Task: estimate the r²SCAN result for RhNi8V2 (space group C2/m).
Answer: V–Ni nearest-neighbor distance 2.45 Å, minimum Ni–Ni interatomic distance 2.46 Å and V–Rh nearest-neighbor distance 2.52 Å

Task: estimate the r2SCAN+rVV10 result for CuIrBa2N (space group P4/mmm).
Answer: Ir–N nearest-neighbor distance 1.88 Å, Ba–N nearest-neighbor distance 2.85 Å and Ba–Cu nearest-neighbor distance 3.41 Å